Task: estimate the SevenNet-0 (machine-learned potential) result for BeZn$_3$S$_2$Se$_2$ (R3m).
Answer: unit cell volume (hexagonal axes, 24 atoms) 489.6 Å³

Q: What does SCAN give for YScGa (P4/nmm)?
A: The unit cell volume (6 atoms) is 142.9 Å³.

Q: What does HSE06+D3(BJ) give for InGaTe$_2$S (Cm)?
A: The unit cell volume (Z = 4) is 544.2 Å³.

Task: estimate the r2SCAN result for IrS$_2$ (iridium disulfide) (P-1).
Answer: unit cell volume 273.4 Å³ and number of formula units Z 5

Q: What does HSE06 give for Cs4Li4SeS3 (Cm)?
A: The unit cell volume (24 atoms) is 873.8 Å³.

Q: What does r2SCAN give for hexagonal lanthanum oxide?
A: The unit cell volume (5 atoms) is 82.17 Å³.

Q: What does PBE give for Al$_2$CS (R3m)?
A: The unit cell volume (hexagonal axes, Z = 3) is 188.5 Å³ and the volume per atom is 15.71 Å³.

Task: estimate the SCAN+rVV10 result for In$_2$Al$_2$SbAs$_3$ (Cm).
Answer: unit cell volume 426.8 Å³ and number of atoms in the cell 16

Task: estimate the LDA result for Y$_2$ZrIr$_3$ (P-3m1).
Answer: unit cell volume (Z = 1) 110.5 Å³

Task: estimate the EAM (force field) result for AgAu$_2$Fe$_4$ (Cmmm).
Answer: unit cell volume 196.5 Å³ and number of atoms in the cell 14

Q: What does r2SCAN give for HfZr$_2$N$_3$ (P-3m1)?
A: The unit cell volume (6 atoms) is 71.46 Å³.

Task: estimate the r2SCAN+D4 result for Y$_2$Bi$_2$Te$_3$ (R-3m).
Answer: unit cell volume (hexagonal axes, Z = 3) 745.9 Å³

Q: What does r2SCAN+rVV10 give for VTeSe$_4$ (P-1)?
A: The unit cell volume is 299.4 Å³ and the number of formula units Z is 2.

Q: What does PBE give for BaSrAg4As4 (I41/amd)?
A: The unit cell volume (40 atoms) is 934.6 Å³.

Q: What does r2SCAN give for Cu$_2$GeSe$_2$S (Imm2)?
A: The unit cell volume is 245.4 Å³ and the number of formula units Z is 2.

Task: estimate the r2SCAN result for CoSn (R-3m).
Answer: unit cell volume (hexagonal axes) 704.9 Å³, number of formula units Z 18 and volume per atom 19.58 Å³

Q: What does PBEsol give for CaRuPb$_2$O$_6$ (R-3)?
A: The unit cell volume (hexagonal axes) is 405.9 Å³, the number of atoms in the cell is 30 and the volume per atom is 13.53 Å³.

Task: estimate the r2SCAN result for NbWRhAl (P4mm).
Answer: unit cell volume (4 atoms) 62.05 Å³

Q: What does mBEEF give for ZrMo3N2 (Amm2)?
A: The unit cell volume (12 atoms) is 155.6 Å³.

Task: estimate the PBE result for MgZn2O3 (P21/m).
Answer: unit cell volume 119.7 Å³ and number of atoms in the cell 12

Q: What does r2SCAN+U give for Ba$_3$Mn$_2$PtO$_9$ (R-3m)?
A: The unit cell volume (hexagonal axes) is 605.7 Å³ and the number of formula units Z is 3.

Task: estimate the r2SCAN result for monoclinic Ag3AsBr6 (No. 12).
Answer: unit cell volume (Z = 2) 543.0 Å³

Task: estimate the r2SCAN+rVV10 result for Cs$_2$NaRuCl$_6$ (P-3m1).
Answer: unit cell volume (10 atoms) 278.6 Å³ and volume per atom 27.86 Å³

Q: What does EAM (force field) give for MoCo (R-3m)?
A: The unit cell volume (hexagonal axes, Z = 3) is 84.20 Å³.

Q: What does r2SCAN+rVV10 give for TeSe5 (P1)?
A: The unit cell volume (Z = 1) is 170.2 Å³.

Q: What does PET-OMAD-S (machine-learned potential) give for cubic boron nitride?
A: The unit cell volume is 46.85 Å³ and the number of atoms in the cell is 8.

Q: What does SevenNet-l3i5 (machine-learned potential) give for MgAg$_2$SnS$_4$ (P-42m)?
A: The unit cell volume is 196.5 Å³ and the number of formula units Z is 1.

Q: What does r2SCAN give for RuRhSb$_2$ (P2$_1$/c)?
A: The unit cell volume (Z = 4) is 296.3 Å³.

Q: What does r2SCAN+D3(BJ)-ATM give for Nb$_2$W$_2$CN$_3$ (Pm)?
A: The unit cell volume (8 atoms) is 84.17 Å³ and the volume per atom is 10.52 Å³.

Q: What does PBE give for LaPbAlNbO6 (I-4m2)?
A: The unit cell volume (20 atoms) is 246.9 Å³.

Task: estimate the PBEsol result for Al$_3$InO$_6$ (Pc).
Answer: unit cell volume 184.1 Å³ and number of formula units Z 2

Q: What does r2SCAN give for Ba$_2$La$_2$Cu$_2$ZnSiO$_{10}$ (Cc)?
A: The unit cell volume is 992.2 Å³ and the number of atoms in the cell is 72.